Computed values

r2SCAN meta-GGA gives Zr3Pd2CuZn3 intermetallic [P-62m, #189] a mean Bader effective charge Q_B of Zr of 1.62 e, a mean Bader effective charge Q_B of Pd of -1.63 e, a mean Bader effective charge Q_B of Cu of -0.73 e and a mean Bader effective charge Q_B of Zn of -0.30 e.

r2SCAN meta-GGA gives CaAg intermetallic [Pm-3m, #221] a mean Bader effective charge Q_B of Ca of 1.34 e and a mean Bader effective charge Q_B of Ag of -1.34 e.

r2SCAN meta-GGA predicts that the palladium copper antimonide Pd6CuSb [C2/m, #12] has a mean Bader effective charge Q_B of Pd of -0.16 e, a mean Bader effective charge Q_B of Cu of 0.27 e and a mean Bader effective charge Q_B of Sb of 0.69 e.

r2SCAN meta-GGA gives magnesium dichromate [P21, #4] a mean Bader effective charge Q_B of Mg of 1.79 e, a mean Bader effective charge Q_B of Cr of 2.21 e and a mean Bader effective charge Q_B of O of -0.89 e.